{"formula": "monoclinic CuAuAg6In4", "sg": "Cm, monoclinic", "xc": "DFT-LDA", "cell volume V (Z = 2) [Å³]": 417.2}
{"formula": "orthorhombic ZnO (zinc(II) oxide)", "sg": "Pmmn, orthorhombic", "xc": "r2SCAN meta-GGA", "volume of the unit cell [Å³]": 310.0, "number of formula units Z": 14}
{"formula": "Ta", "sg": "Pnma", "xc": "r2SCAN meta-GGA", "unit cell volume (12 atoms) [Å³]": 217.3}
{"formula": "InGa2Sb3", "sg": "Cm", "xc": "DFT (PBE)", "volume of the conventional unit cell [Å³]": 384.8, "number of formula units Z": 2}
{"formula": "monoclinic MoOCl2 (molybdenum oxydichloride)", "sg": "C2/m, monoclinic", "xc": "PBE0", "cell volume [Å³]": 357.4, "number of formula units Z": 4, "volume per atom [Å³]": 22.34}
{"formula": "orthorhombic Y2ScBN4", "sg": "Pmm2, orthorhombic", "xc": "PET-OMat-S (machine-learned potential)", "volume of the conventional unit cell [Å³]": 111.9, "number of formula units Z": 1}
{"formula": "cubic MgNi2Sn", "sg": "Fm-3m, cubic", "xc": "MACE-MPA-0 (machine-learned potential)", "unit cell volume [Å³]": 234.4, "number of atoms in the cell": 16}
{"formula": "cubic LiCo2S4", "sg": "Fd-3m, cubic", "xc": "r2SCAN meta-GGA", "unit cell volume (Z = 8) [Å³]": 875.3}
{"formula": "hexagonal PrMg5", "sg": "P6/mmm, hexagonal", "xc": "r2SCAN meta-GGA", "unit cell volume [Å³]": 154.0, "number of formula units Z": 1}
{"formula": "tetragonal Ti2MnIr2PdAl2", "sg": "P-4m2, tetragonal", "xc": "MACE-MPA-0 (machine-learned potential)", "unit cell volume (8 atoms) [Å³]": 114.6}
{"formula": "monoclinic Os8Al4Ge3Si6", "sg": "C2/c, monoclinic", "xc": "r2SCAN meta-GGA", "cell volume V (Z = 4) [Å³]": 1204}
{"formula": "orthorhombic LaTi2O5F", "sg": "Pnma, orthorhombic", "xc": "r2SCAN meta-GGA", "unit cell volume [Å³]": 442.1, "number of atoms in the cell": 36}
{"formula": "tetragonal Ca5Cl2Br8", "sg": "P4/n, tetragonal", "xc": "r2SCAN meta-GGA", "cell volume [Å³]": 829.2, "number of formula units Z": 2}
{"formula": "orthorhombic In2BSbAs2", "sg": "Imm2, orthorhombic", "xc": "DFT (PBEsol)", "unit cell volume (12 atoms) [Å³]": 294.6, "volume per atom [Å³]": 24.55}
{"formula": "monoclinic La2SbO5", "sg": "Pc, monoclinic", "xc": "r2SCAN+rVV10", "conventional cell volume (32 atoms) [Å³]": 463.4, "volume per atom [Å³]": 14.48}
{"formula": "monoclinic Ba2HoCl7", "sg": "P21/c, monoclinic", "xc": "r2SCAN meta-GGA", "cell volume V (40 atoms) [Å³]": 1122}